Computed values

r2SCAN+rVV10 run on CaMnSn in P4/nmm finished: net moment per formula unit = 0.00 μB
r2SCAN+rVV10 run on Bi4O5S in P1, no. 1 finished: net moment per formula unit = 0.00 μB
SCAN run on Ba2VSbO6 in Fm-3m, no. 225 (remark: another spin order may be lower) finished: net moment per formula unit = 2.0 μB
r2SCAN+rVV10 run on HfSiP in P4/nmm, no. 129 finished: net moment per formula unit = 0.00 μB